We ran r²SCAN+rVV10 with HSE06 band edges on a Va_{S} center in arsenic monosulfide (Pbcn, No. 60) (site 8d at 0.11 0.39 0.54, in the growth that favours it most) and found that its formation energy with Fermi level in mid gap is 0.52 eV.
We ran DFT-r2SCAN on C2AS (001) (P2_1, No. 4) (outermost layer O, subsurface CaSiO, from the bulk band edges) and found that its surface ionization energy is 7.19 eV.
When GaSnSe3 (Cmc21) is calculated with r²SCAN+rVV10, the absorption of a small sphere in water (400 to 700 nm) is 7.3 μm²/μm³ and the absorption of a small sphere in water (700 to 1350 nm) is 1.8 μm²/μm³.
We ran DFT-HSE06 on K2Hg3Si2S8 (C2) and found that its calculated least direct gap is 3.08 eV, its calculated band gap with spin-orbit coupling is 2.43 eV and its calculated least direct gap with spin-orbit coupling is 3.07 eV.
When amorphous Ge17Sb50Se33 is calculated with r²SCAN with HSE06's shift (remark: a learned potential made the glass), the refractive index at 1550 nm is 4.622.
When Pd2Ge in contact with Ga2AsP(110) is calculated with r²SCAN with HSE06 band edges (remark: this method failed a lab check: a barrier's change between two contacts on one III–V crystal; this method failed a lab check: a barrier's change between two nitrides or other such compounds on Si or Ge), the electron barrier is 1.09 eV and the hole barrier is 0.72 eV.
We ran HSE06 + spin-orbit coupling on electron carriers in LaO9Ta3 (P2_1/m, No. 11) and found that its Seebeck coefficient at 600 K (doping 1e+18 per cm³) is -630 μV/K, its Seebeck coefficient at 600 K (doping 1e+19 per cm³) is -433 μV/K, its Seebeck coefficient at 600 K (doping 1e+20 per cm³) is -247 μV/K and its Seebeck coefficient at 600 K (doping 1e+21 per cm³) is -95 μV/K.
When teschemacherite (NH4HCO3) is calculated with r²SCAN+rVV10, the nearest neighbours (H–O) is 1.02 Å, the nearest neighbours (H–N) is 1.03 Å and the nearest neighbours (C–O) is 1.26 Å.
We ran r²SCAN+U on CoCrF5 (010) (Immm, No. 71) (outermost layer F, subsurface CoCrF3, from the bulk band edges) and found that its surface electron affinity is 3.80 eV.
When Cl4F2Rb2V (C2/m, No. 12) is calculated with r²SCAN+U+rVV10, the hole mass (along b) is 9.3 m_e, the hole mass (normal to the ab plane) is 12 m_e and the hole mass (along a) is 48 m_e.
We ran DFT-r2SCAN on ordered Ge0.5Si0.5S2 (I-4, No. 82) and found that its density is 2.72 g/cm³, its energy above competing phases is 9 meV/atom and its cohesive energy is 3.97 eV/atom.
We ran DFT-r2SCAN on BiCu3S4 (Pmn2_1, No. 31) (remark: without LO-TO splitting) and found that its highest zone-center phonon is 312 cm⁻¹.
When ordered ScSb0.75As0.25 (Cmmm, No. 65) is calculated with DFT-r2SCAN, the plasma frequency is 2.32 eV, the rms Fermi velocity is 5.96 ×10⁵ m/s, the resistivity times mean free path is 56.4 ×10⁻¹⁶ Ω m², the lowest plasma frequency is 2.15 eV, the highest plasma frequency is 2.55 eV and the resistivity times mean free path along best axis is 47.0 ×10⁻¹⁶ Ω m².
When AlHf2Zr3 (Pmc2_1, No. 26) is calculated with DFT-r2SCAN, the states at Fermi level with spin-orbit coupling is 0.98 per eV per atom and the cohesive energy with spin-orbit coupling is 5.53 eV/atom.
We ran DFT-r2SCAN on AgF4In (R-3m, No. 166) and found that its shear modulus is 19 GPa and its Young's modulus is 54 GPa.
We ran r²SCAN+rVV10 on Pd2Sb4Sr3 (C2/m, No. 12) and found that its interband ε2 (0.5 eV) is 22, its interband ε2 (0.75 eV) is 18, its interband ε2 (1 eV) is 20, its interband ε2 (1.25 eV) is 19, its interband ε2 (1.5 eV) is 17 and its interband ε2 (2 eV) is 11.
When C3H8CuN2O4 (P2_1/c, No. 14) is calculated with r²SCAN+rVV10 shifted to the HSE06 gap, the onset of direct absorption at 1 per μm is 4.05 eV, the calculated onset above band gap is 0.00 eV, the onset of direct absorption at 10 per μm is 4.08 eV, the direct absorption at 589 nm is 0.00 per μm and the efficiency of an ideal solar cell 0.5 μm thick by direct absorption is 0.0 %.
When Pt5W (R32, No. 155) is calculated with DFT-PBEsol, the volume is 15.0 Å³ per atom.
We ran DFT-r2SCAN on GeLa2S5 (P2_1/c, No. 14) (at 600 K) and found that its lattice thermal conductivity within one 100 nm grain (a) is 0.72 W/(m K), its lattice thermal conductivity within one 100 nm grain (b) is 0.86 W/(m K) and its lattice thermal conductivity within one 100 nm grain (c) is 0.76 W/(m K).
When NaScAg2Cl6 (R3) (at 6 GPa) is calculated with evGW0@PBEsol, the calculated smallest direct gap is 5.861 eV.
When CRu2YZn2 (P4/mmm, No. 123) is calculated with DFT-r2SCAN, the shear modulus is 89.7 GPa, the Young's modulus is 229 GPa, the Poisson ratio is 0.28, the density is 8.03 g/cm³, the hydrostatic bulk modulus is 168 GPa and the universal anisotropy index is 0.55.
When the Ga_{Ti}–H_{i} center in rutile titanium dioxide (P4_2/mnm, No. 136) is calculated with DFT-r2SCAN (remark: sensitive to the host's soft mode), the binding energy (positive if they attract) (Ga_Ti(-1) + H_i(+1) → Ga_Ti–H_i(0)) is 0.12 eV.
We ran r²SCAN with HSE06 band edges on a Va_{V} center in columbite-type magnesium metavanadate and found that its zero phonon line (hole capture at charge -1) is 2.09 eV.
When lonsdaleite silicon is calculated with HSE06 + spin-orbit coupling, the undoped conductivity over relaxation time (a, 600 K) is 0.00098 ×10¹⁸ per Ω m s, the undoped conductivity over relaxation time (a, 900 K) is 0.042 ×10¹⁸ per Ω m s, the undoped conductivity over relaxation time (c, 600 K) is 0.00033 ×10¹⁸ per Ω m s and the undoped conductivity over relaxation time (c, 900 K) is 0.015 ×10¹⁸ per Ω m s.